First-principles data

Compound; Space group; Theory; Result
TaHf2C2P; P6_3mc; DFT (r2SCAN); "modulus of elasticity in shear 160 GPa; Young's modulus (Y) 389 GPa"
Ca3MnNb3N8; R-3m; DFT (r2SCAN); "modulus of elasticity in shear 130 GPa; Young's modulus (Y) 315 GPa; lateral contraction ratio ν 0.21; crystallographic density D_x 5.06 g/cm3; K 182 GPa; elastic anisotropy (universal index) 0.24"